Task: estimate the r2SCAN (on a learned potential's structures, which DFT didn't relax again where its forces were small, with any size correction from that potential's own relaxations) result for zircon VLuO4 (remark: here with no correction for the supercell's size).
Answer: interstitial H migration barrier along the lowest-energy path 0.375 eV